First-principles data

Crystal; Symmetry; Case; Method; Result
V2O5; C2/m; at 600 K; r²SCAN+rVV10; "lattice thermal conductivity 3.7 W/(m K); isotopically pure lattice thermal conductivity 3.7 W/(m K); lattice thermal conductivity in 100 nm grains 3.2 W/(m K); lattice thermal diffusivity 1.2 mm²/s; isochoric heat capacity 3.00 MJ/(m³ K); heat capacity weighted anharmonic linewidth percent of frequency 5.9"
YWN3; Pm; at 600 K; DFT-r2SCAN; "lattice thermal conductivity (a) 7.1 W/(m K); lattice thermal conductivity (b) 11 W/(m K); lattice thermal conductivity (c) 6.9 W/(m K)"